{"formula": "monoclinic Pb₂Ni(PO₄)₂", "sg": "P2₁/c, #14", "xc": "r2SCAN+U", "sizes of spin moments (with spin-orbit coupling, Ni) [μB]": 1.72}
{"formula": "orthorhombic HfCoIn", "sg": "Cmcm, #63", "xc": "r²SCAN", "sizes of spin moments (with spin-orbit coupling, Co) [μB]": 0.88}
{"formula": "tetragonal Ti₃MnPt₁₂", "sg": "P4/mmm, #123", "xc": "r²SCAN", "sizes of spin moments (with spin-orbit coupling, Mn) [μB]": 4.22}
{"formula": "FrGdMo2O8", "sg": "P-3m1", "xc": "r2SCAN+U", "sizes of spin moments (with spin-orbit coupling, Gd) [μB]": 6.82, "net spin moment (with spin-orbit coupling) [μB per formula unit]": 6.97}
{"formula": "hexagonal Zr₂Ta₃Fe", "sg": "P6₃/mmc, #194", "xc": "r²SCAN", "sizes of spin moments (with spin-orbit coupling, Ta) [μB]": 0.15, "sizes of spin moments (with spin-orbit coupling, Fe) [μB]": 1.56, "net spin moment (with spin-orbit coupling) [μB per formula unit]": 0.15}
{"formula": "TaVCo2", "sg": "P4/mmm", "xc": "r²SCAN", "sizes of spin moments (with spin-orbit coupling, V) [μB]": 0.68, "sizes of spin moments (with spin-orbit coupling, Co) [μB]": 1.59, "net spin moment (with spin-orbit coupling) [μB per formula unit]": 3.86}
{"formula": "monoclinic Fe₂Ni₅Pt₄", "sg": "C2/m, #12", "xc": "r²SCAN", "sizes of spin moments (with spin-orbit coupling, Fe) [μB]": 3.27, "sizes of spin moments (with spin-orbit coupling, Ni) [μB]": 0.85, "sizes of spin moments (with spin-orbit coupling, Pt) [μB]": 0.30, "net spin moment (with spin-orbit coupling) [μB per formula unit]": 11.35}
{"formula": "orthorhombic MnScInTe₃", "sg": "Pnma, #62", "xc": "r2SCAN+rVV10", "sizes of spin moments (with spin-orbit coupling, Mn) [μB]": 4.21}